crystal & space group & system & theory & result \\
\hline
C12H6MnN2O4 & C2/c & - & r2SCAN+rVV10 and HSE06 & highest polar LO phonon frequency 3209 cm-1 \\
Sn2Te5 & C2/m, no. 12 & - & DFT-HSE06 & computed energy band gap 0.95 eV \\
garnet-type Li3Lu3Mo2O12 & - & temperature: 300 & r2SCAN+U & r2SCAN+U Boltzmann-transport lattice thermal conductivity κl along the highest-κ direction at 300 K 1.61 W m-1 K-1; r2SCAN+U BTE mean phonon thermal conductivity at 300 K neglecting phonon-isotope scattering 1.67 W m-1 K-1; four-phonon contribution to the total scattering rate of heat-carrying phonons at 300 K (BTE, r2SCAN+U) 11.2 %; r2SCAN+U BTE phonon MFP at 50% thermal conductivity accumulation at 300 K 9.4 nm; a-axis lattice thermal conductivity κ_lat at 300 K (r2SCAN+U, phonon BTE) 1.61 W m-1 K-1; κ_lat,b (300 K, BTE, r²SCAN+U) 1.61 W m-1 K-1 \\
ordered ZnAl0.5Ga1.5O4 & R-3m, no. 166 & - & DFT-r2SCAN & average electronic part of the relative permittivity 3.682; n∞ (orientational average) 1.919; Δn (ne − no) -0.021 \\